DFT results

| Crystal | Symmetry | Method | Result |
|---|---|---|---|
| zinc telluride | - | DFT-LDA | conventional cell volume (8 atoms) 215.8 Å³ |
| SiC7 | P-6m2 | GFN1-xTB (tight binding) | unit-cell volume (8 atoms) 81.78 Å³ |
| LiBaF3 | Pm-3m | r²SCAN+rVV10 | unit-cell volume 62.10 Å³; number of atoms in the cell 5 |
| cubic sodium magnesium fluoride | - | PET-OMAD-S (machine-learned potential) | unit cell volume 59.80 Å³; number of formula units Z 1 |